First-principles data

- Sc6Co2In [Immm]: r²SCAN TMF 176 K, Weiss temperature θW 169 K
- RbVOF3 [Pbam]: r²SCAN+U TMF 33 K, Weiss temperature θW -29 K, bandwidth of spin-wave excitations 18 meV, maximum magnon velocity 9.4 km/s
- VMoTe4 [Cm]: r²SCAN TMF 136 K, Weiss temperature θW 54 K, bandwidth of spin-wave excitations 168 meV
- MnO(SO4) [P-1]: r²SCAN+U TMF 484 K, Weiss temperature θW 481 K, bandwidth of spin-wave excitations 184 meV
- SrCrP2O7 [P21/c]: r²SCAN+U (remark: Some of its fitted couplings may be false, so none of these values can be relied on) TMF 13 K, Weiss temperature θW -10 K, bandwidth of spin-wave excitations 2.1 meV, maximum magnon velocity 1.2 km/s, lowest magnon propagation speed 0.10 km/s
- CoRhF6 [C2]: r²SCAN+U TMF 118 K, Weiss temperature θW 59 K
- LiAc2RuO6 [C2/m]: r²SCAN TMF 65 K, Weiss temperature θW -174 K, bandwidth of spin-wave excitations 21 meV, maximum magnon velocity 13 km/s
- Ag3TcBr2F6 [C2/m]: r²SCAN TMF 105 K, Weiss temperature θW 105 K, bandwidth of spin-wave excitations 49 meV
- Ba2Fe2Ti4O13 [C2/m]: r²SCAN TMF 465 K, Weiss temperature θW -465 K
- Cu3NiO6 [Cmmm]: r²SCAN TMF 128 K
- FeSc2NpO8 [Cmmm]: r²SCAN+U TMF 27 K, Weiss temperature θW -5.0 K
- SrMnF5 [C2/c]: r²SCAN+U TMF 96 K, Weiss temperature θW -95 K, bandwidth of spin-wave excitations 12 meV, maximum magnon velocity 7.6 km/s, lowest magnon propagation speed 0.12 km/s